DFT results

[r2SCAN+rVV10] FePdSe4 (iron palladium selenide) in P-1, No. 2: density of states within about 0.4 eV of the Fermi level = 0.580 states/eV per atom
[r2SCAN+rVV10] amorphous IGTO (In:Ga:Sn = 48:32:20) (remark: a learned potential made the glass; this method failed its lab check; its conductivities tend to be low): Allen-Feldman thermal conductivity at 300 K = 0.795 W/(m K), thermal diffusivity at 300 K = 0.315 mm²/s